Simulation summary

crystal, symmetry, case, theory, result
bornhardtite (Co3Se4), -, at 300 K, r2SCAN, median free path (heat carriers) 99 nm; median speed (heat carriers) 2.6 km/s; median lifetime (heat carriers) 35 ps
cubic SrCr3Ti4O12, "Im-3, #204", -, HSE06, computed least direct gap 1.76 eV
tetragonal LaUO2Cl2, "P4mm, #99", at 300 K, r2SCAN+U, lattice thermal conductivity within one 100 nm grain (a) 3.7 W/(m K); lattice thermal conductivity within one 100 nm grain (b) 3.7 W/(m K); lattice thermal conductivity within one 100 nm grain (c) 1.2 W/(m K)
CuCdCl4·4H2O, P-1, -, r2SCAN+U+rVV10, site moments (Cu) 0.70 μB